Calculated properties

When Al₂MgTeSe₃ (space group P1, triclinic) is calculated with r2SCAN+rVV10 shifted to the HSE06 gap, the direct absorption edge (α = 1 μm⁻¹) is 3.54 eV, the calculated blueshift of the absorption onset from the bandgap is 0.38 eV, the direct absorption edge (α = 10 μm⁻¹) is 4.05 eV, the 589 nm absorption coefficient due to k-conserving transitions is 0.00 per μm and the theoretical maximum power conversion efficiency of a 0.5 μm thick solar cell from direct absorption is 1.3 %.